{"compound": "NV⁻ centre (cap: 3 × Ge) in (−2, −2, +0.5)%-strained 3C-SiC", "method": "ΔSCF r2SCAN with transition dipole from the orbitals", "spontaneous emission lifetime [ns]": 41.0}